DFT results

1. tetragonal FeNi5Zn2C2 (I4/mmm, #139): PBEsol+DMFT max. long-lived d moment (PM state) 0.688 μB, largest equal-time local magnetic moment of any d shell 1.861 μB, m*/m_band 1.412
2. rhombohedral TlMnF6 (R-3, #148), using the TlCoF6 cell parameters: PBEsol+DMFT (remark: doubtful: the result may owe much to the strain of another method's geometry) max. long-lived d moment (PM state) 2.952 μB, largest equal-time local magnetic moment of any d shell 3.089 μB
3. rhombohedral GeTiSe3 (R-3, #148), under an applied pressure of 3 GPa: PBEsol+DMFT max. long-lived d moment (PM state) 0.378 μB, largest equal-time local magnetic moment of any d shell 1.554 μB, m*/m_band 1.405
4. monoclinic Mn6S4SeTe (Cm, #8), under uniaxial strain of +1% in the [001] direction: PBEsol+DMFT (remark: not the ground state) max. long-lived d moment (PM state) 4.826 μB, largest equal-time local magnetic moment of any d shell 4.844 μB